Simulation summary

We ran r2SCAN+rVV10 shifted to the HSE06 gap on monoclinic cesium sodium copper arsenide (CsNaCuAs) in P2₁/m and found that its calculated onset above band gap is 0.43 eV, its onset of direct absorption at 10 per μm is 1.92 eV, its direct absorption at 589 nm is 14 per μm and its efficiency of an ideal solar cell 0.5 μm thick by direct absorption is 19.9 %. We ran r2SCAN+rVV10 shifted to the HSE06 gap on tetragonal aluminum tin selenide (Al₂SnSe₄) in I4/m and found that its calculated onset above band gap is 0.30 eV, its onset of direct absorption at 10 per μm is 1.88 eV, its direct absorption at 589 nm is 19 per μm and its efficiency of an ideal solar cell 0.5 μm thick by direct absorption is 23.3 %. We ran r2SCAN shifted to the HSE06 gap on Na3Np2PuS6 in C2/m and found that its calculated onset above band gap is 0.40 eV, its onset of direct absorption at 10 per μm is 1.87 eV, its direct absorption at 589 nm is 24 per μm and its efficiency of an ideal solar cell 0.5 μm thick by direct absorption is 20.2 %. When monoclinic iron bromide (Fe₃Br₈) in C2/m is calculated with r2SCAN+U+rVV10 shifted to the HSE06 gap, the calculated onset above band gap is 0.11 eV, the onset of direct absorption at 10 per μm is 2.96 eV, the direct absorption at 589 nm is 0.00 per μm and the efficiency of an ideal solar cell 0.5 μm thick by direct absorption is 6.7 %. We ran r2SCAN+rVV10 shifted to the HSE06 gap on orthorhombic potassium silver protactinium selenide (KAgPaSe₃) in Cmcm and found that its calculated onset above band gap is 0.13 eV, its onset of direct absorption at 10 per μm is 4.12 eV, its direct absorption at 589 nm is 0.00 per μm and its efficiency of an ideal solar cell 0.5 μm thick by direct absorption is 9.9 %. We ran r2SCAN+rVV10 shifted to the HSE06 gap on VHBrCl6 in P1 and found that its calculated onset above band gap is 0.11 eV, its onset of direct absorption at 10 per μm is 2.45 eV, its direct absorption at 589 nm is 0.00 per μm and its efficiency of an ideal solar cell 0.5 μm thick by direct absorption is 9.0 %. We ran r2SCAN+U shifted to the HSE06 gap on triclinic Ni₂Mn₃Cr(PO₄)₆ in P1 and found that its calculated onset above band gap is 0.10 eV, its onset of direct absorption at 10 per μm is 2.55 eV, its direct absorption at 589 nm is 0.00 per μm and its efficiency of an ideal solar cell 0.5 μm thick by direct absorption is 17.8 %. We ran r2SCAN+rVV10 shifted to the HSE06 gap on monoclinic thallium neptunium bromide (TlNpBr₆) in C2/m and found that its calculated onset above band gap is 0.46 eV, its onset of direct absorption at 10 per μm is 2.37 eV, its direct absorption at 589 nm is 0.52 per μm and its efficiency of an ideal solar cell 0.5 μm thick by direct absorption is 17.9 %.